Computed values

In₂SiPo in I-42d, tetragonal | HSE06+D3 | net magnetization: 0.00 μB/atom
FeZnBiO₅ in P2₁/c, monoclinic | r2SCAN+U shifted to the HSE06 gap | calculated offset of the absorption onset above the band gap: 0.33 eV | E_onset (direct absorption, α = 10/μm): 3.01 eV | absorption coefficient at 589 nm from direct transitions: 2.0 per μm | photovoltaic efficiency limit of a 0.5 μm film from direct optical transitions: 19.4 %
O3-RhNaO₂, sodium self-interstitial (Naᵢ) | r2SCAN with HSE06 band edges (remark: further charges may be stable) | unpaired electron count at charge +1: 0.00 | unpaired electron count at charge 0: 1
ordered In₀.₇₅Al₀.₂₅P in P-43m, cubic | DFT-r2SCAN | r2SCAN electron-phonon coupling constant λ at a doping of 0.1 holes per atom: 0.30 | r2SCAN ω_ln for hole doping of 0.1 per atom: 16.3 meV | superconducting T_c from an anisotropic r2SCAN calculation at a hole concentration of 0.1 per atom: 0.0 K | r2SCAN superconducting transition temperature at a doping of 0.1 holes per atom: 0.0 K
FeSiB in C2/m, double counting: fixed, kelvin: 600 | r2SCAN+DMFT at 600 K with a fixed double counting, paramagnetic | energy gap from paramagnetic DMFT: 0.0 eV
F-43m InAs(111)A on R-3m GeSb2Te4(0001) | r2SCAN+rVV10 with HSE06 band edges | barrier height for holes going from the film to the substrate: 0.24 eV
AgIrS₄ in P2/m, monoclinic | DFT-r2SCAN | compression modulus: 65 GPa
Re (10-10) [P6₃/mmc]/NdAlO₃ (10-11) [R-3c] Schottky contact | r2SCAN+rVV10 with HSE06 band edges (remark: this method failed a lab check: a barrier's change between two metals on one substrate; 4f levels left out) | barrier height Φ_Bn: 1.69 eV | barrier height Φ_Bp: 3.99 eV
CoFe₂ in C2/m, monoclinic | DFT-r2SCAN | site-resolved magnetic moment (Co): 1.99 μB
Zn3TeO6 in R3 | r2SCAN + SOC | r²SCAN energy gap with spin-orbit interaction: 2.00 eV
Zr₄Sr₃BaO₁₂ in P-42m, tetragonal, +1% equibiaxial strain in (001) | GLLB-SC (remark: doubtful) | direction-averaged hole mass m_h (harmonic mean): 2.853 mₑ
Co₄Na₆O₉Cl in Cm, monoclinic | r2SCAN+U | cell volume per atom: 12.7 Å³ per atom
AgPt₄La₂Si₃ in P-4m2, tetragonal | DFT-r2SCAN | free-carrier plasma frequency: 4.30 eV | root-mean-square Fermi velocity: 5.93 ×10⁵ m/s | figure of merit ρ_0λ: 16.4 ×10⁻¹⁶ Ω m² | minimum unscreened plasma frequency: 2.93 eV | maximum plasma frequency: 4.84 eV | product of resistivity and electron mean free path along the most favourable axis: 12.8 ×10⁻¹⁶ Ω m²
Al₂Ru₃Sc₂ in C2/m, monoclinic | DFT-r2SCAN | DOS(E_F): 0.22 per eV per atom
InAgGeTe₄ in I-4, tetragonal, germanium vacancy (VGe) | r2SCAN+rVV10 with HSE06 band edges (remark: further charges may be stable) | transition level ε(2-/3-) measured from the VBM: 1.26 eV | transition level ε(2-/3-) measured down from the CBM: 0.09 eV
Al₂MgS₄ in Pnma, orthorhombic, lithium at the magnesium position (LiMg) | r2SCAN with HSE06 band edges | transition level ε(0/-) measured from the VBM: 0.89 eV | transition level ε(0/-) measured down from the CBM: 3.17 eV
PbTiO3/Ag0.5K0.5NbO3 heterojunction, (001) orientation, at the in-plane lattice constant of Ag0.5K0.5NbO3 | a dielectric-dependent hybrid + SOC (remark: this method failed a lab check: barrier for electrons) | barrier height for electrons going from the first layer to the second layer: -0.449 eV
NiAs-type BaO | DFT-HSE06 | high-frequency relative permittivity: 3.89 | refractive index: 1.97 | refractive index anisotropy (Δn): 0.040 | R (below E_g): 0.107 | electronic polarizability α_e: 4.81 Å³ per formula unit [experimental value: BaO (Fm-3m): electronic permittivity 4 (298 K); BaO (cubic, Fm-3m): refractive index 1.9841 (single crystal, at 589 nm, 298 K)]
InLi₄F₇ in F-43m, cubic | DFT-r2SCAN | DOS effective mass m_d* of the conduction band: 0.73 mₑ | conduction-band effective DOS at 300 K: 1.6e+19 per cm³ | gap to the next-higher conduction band: 4.00 eV | hole effective mass: 13 mₑ | DOS effective mass m*_DOS (holes): 24 mₑ | effective density of states in the valence band at 300 K: 2.9e+21 per cm³
Ga₂Pt₂La in I4/mmm, tetragonal | DFT-r2SCAN | spectral reflectance R(λ) at 450 nm: 42 % | spectral reflectance R(λ) at 550 nm: 51 % | spectral reflectance R(λ) at 633 nm: 56 % | spectral reflectance R(λ) at 650 nm: 58 %
SnAg₂BaS₄ in I222, orthorhombic | DFT-r2SCAN (remark: signs depend on the cell's orientation) | clamped-ion electro-optic coefficient r41: 1.07 pm/V | clamped-ion electro-optic coefficient r52: 1.01 pm/V | clamped-ion electro-optic coefficient r63: 0.90 pm/V
GaAlCu₂Te₄ in I-4, tetragonal | DFT (LDA) | cell volume per atom: 26.5 Å³ per atom
Ga₂AgAsS₂ in I-4m2, tetragonal | DFT-PBEsol | cell volume per atom: 21.6 Å³ per atom
KRb₂F₃ in Immm, orthorhombic | DFT-r2SCAN | E_g (r2SCAN, no SOC): 6.49 eV
NaRb₂BP₂ in C2/m, monoclinic | r2SCAN+rVV10 shifted to the HSE06 gap | n(0): 2.17 | high-frequency relative permittivity: 4.73 | 589 nm refractive index: 2.42 | long-wavelength birefringence: 0.378 | birefringence Δn at 589 nm: 0.601 | E_onset (direct absorption, α = 1/μm): 2.79 eV
(0001)-oriented Nb₃Na₂O₆ surface in P6₃/mcm, hexagonal | DFT-r2SCAN | surface energy σ: 0.75 J/m^2
Ni₃Mn₃As₂P in P-62m, hexagonal | r2SCAN + SOC | magnetocrystalline anisotropy energy per unit volume: 0.41 MJ/m³ | anisotropy energy E_ani: 0.10 meV per magnetic atom
Zr₂HfBa₃O₉ in P-3m1, trigonal | DFT-r2SCAN | rms vibrational amplitude of oxygen in the c direction at 298 K: 0.100 angstrom | u_rms,⊥c(O, 298 K): 0.100 angstrom
Nb10C7 in C2/m | DFT-r2SCAN | density: 7.60 g/cc | energy relative to competing phases: 48 meV per atom | cohesive energy E_c: 7.52 eV/atom | density of states at the Fermi energy: 0.34 per eV per atom
Sc4CoPt3 in Pmmm | DFT-r2SCAN | V_zz at the Co nucleus: -2.94 ×10²¹ V/m² | EFG asymmetry (Co): 0.06 | Co quadrupolar coupling magnitude: 29.8 MHz | Co NQR frequency ν_NQR (highest line): 6.39 MHz
HfRh5As in P4/mmm | DFT-r2SCAN | cell volume per atom: 15.2 Å³ per atom
PtRbO₆Br in P312, trigonal | DFT-PBEsol | electron band mass: 2.13 mₑ